First-principles data

Crystal; Space group; Theory; Remark; Result
Fe2EuSi2; I4/mmm; r2SCAN; doubtful: it relaxed to a cell whose proportions differ from the given one's by over 8%; "density of electronic states g(E) within roughly 0.4 eV on either side of the Fermi level 1.535 states/eV per atom; spin polarisation in the vicinity of the Fermi level 61.25 %; maximum site-projected spin moment 6.643 Bohr magnetons"
ordered Ag2In0.5Ga2.5; Cm; PET-OMat-S (machine-learned potential); -; "G_Hill 9.14 GPa; E_Hill 26.04 GPa; isotropic Poisson ratio (VRH) 0.424; v_L (polycrystal) 3.067 km s⁻¹; speed of sound (shear waves, polycrystal) 1.114 km s⁻¹; Debye temperature (elastic) 138.4 K"
BiGa5Sr5; P-6m2; r2SCAN; -; mean energy of the filled bismuth 6p states measured from the Fermi level -2.56 eV
ZnSr3O; Pm-3m; LDA (VWN); -; density of electronic states g(E) within roughly 0.2 eV on either side of the Fermi level 0.957 states/eV per atom